First-principles data

1. BaPt₂Sn₂ intermetallic [I4/mmm, #139]: DFT-r2SCAN mean atomic volume 25.5 Å3/atom
2. Nd₂Zn₃Ge₆ (neodymium zinc germanide) [Cmcm, #63]: DFT-r2SCAN unscreened Drude ħω_p 2.93 eV, minimum unscreened ħω_p over polarizations 1.68 eV, energy of the lowest plasmon mode 15.15 eV, αs (opaque sample) 44 %, visible transmittance T_vis at a film thickness of 10 nm 16 %, spectral width of the hyperbolic regime 0.00 eV
3. HfNb₂Be₉ intermetallic [R3̄m, #166]: DFT-r2SCAN average QTAIM charge of Hf 1.28 e, average QTAIM charge of Nb 0.33 e, average QTAIM charge of Be -0.22 e
4. Eu(NH₃)₂Cl₂ [C2/m, #12]: r2SCAN+rVV10 me* (DOS) 0.28 m_e, NC (300 K) 3.8e+18 cm^-3, gap to the next-higher conduction band in the same spin channel 0.57 eV, energy distance to the bottom of the conduction band of opposite spin 0.15 eV, m*_DOS,h 31 m_e, 300 K effective density of valence-band states NV 4.4e+21 cm^-3